DFT results

BeTe [F-43m], +1.5% shear strain between [110] and [001]; MS1; energy relative to the unstrained cell 0.848 meV/atom; shear stress 0.807 GPa
Cu$_2$HgSiSeTe$_3$ [Cm, No. 8], +2% (100) biaxial strain; r2SCAN; energy relative to the unstrained cell 7.162 meV/atom; mean in-plane stress, positive in tension 2.174 GPa
CaGa$_2$Se$_2$Te$_2$ [Cccm, No. 66], +3.6% (001) biaxial strain; PET-OMAD-S (machine-learned potential); energy relative to the unstrained cell 15.75 meV/atom; mean in-plane stress, positive in tension 2.406 GPa
AlBN$_2$ [Pc, No. 7], +1% uniaxial deformation along [001]; r2SCAN+rVV10; energy relative to the unstrained cell 1.402 meV/atom; uniaxial stress, positive in tension 5.311 GPa
Ag$_5$Sn [R32, No. 155], +3.6% (10-10) biaxial strain; PET-OMAD-S (machine-learned potential); energy relative to the unstrained cell 16.93 meV/atom; mean in-plane stress, positive in tension 4.375 GPa
ordered Ga$_{0.5}$Al$_{0.5}$N [R-3m, No. 166], +2.25% uniaxial deformation along [0001]; SCAN+rVV10; energy relative to the unstrained cell 8.458 meV/atom; uniaxial stress, positive in tension 14.30 GPa
PtNi$_4$Al$_5$ [P4/m, No. 83], -1% (001) biaxial strain; SevenNet-l3i5 (machine-learned potential); energy relative to the unstrained cell 0.389 meV/atom; mean in-plane stress, positive in tension -0.463 GPa
Pt$_5$Cu$_2$Al$_7$ [Cmmm, No. 65], -2.4% (001) biaxial strain; SOGGA (remark: doubtful); energy relative to the unstrained cell 9.259 meV/atom
Li$_2$NaTaS$_4$ [P-42m, No. 111], +4.5% (001) biaxial strain; r2SCAN+D3(BJ); energy relative to the unstrained cell 11.39 meV/atom; mean in-plane stress, positive in tension 1.211 GPa
W3Si2 [P4/mbm], -1% biaxial strain in the (001) plane; HISS+SOC; energy relative to the unstrained cell 3.281 meV/atom; mean in-plane stress, positive in tension -3.831 GPa
YbNi$_4$Cd [F-43m, No. 216], (111) in-plane biaxial strain of -3%, no out-of-plane cell relaxation; SevenNet-0 (machine-learned potential); energy relative to the unstrained cell 25.66 meV/atom; mean in-plane stress, positive in tension -10.90 GPa
ordered Hg$_{0.25}$Cd$_{0.75}$O [Pmmm, No. 47], +3% uniaxial deformation along [010]; LDA; energy relative to the unstrained cell 3.611 meV/atom; uniaxial stress, positive in tension 3.123 GPa
BaAgP [P-6m2, No. 187], -1.5% uniaxial deformation along [0001]; r2SCAN; energy relative to the unstrained cell 1.763 meV/atom; uniaxial stress, positive in tension -1.330 GPa
PrNi5 [P6/mmm], +1.6% biaxial strain in the (0001) plane; CHGNet 0.3.0 (machine-learned potential); energy relative to the unstrained cell 4.036 meV/atom; mean in-plane stress, positive in tension 2.892 GPa
NaYIn$_2$Br$_6$ [R3, No. 146], [0001], [11-20] shear strain component = +5.4%; PBEsol; energy relative to the unstrained cell 1.893 meV/atom; shear stress 0.329 GPa
beta-TaNO, +1% (001) biaxial strain; PET-MAD-S 1.6 (machine-learned potential); energy relative to the unstrained cell 3.543 meV/atom; mean in-plane stress, positive in tension 5.308 GPa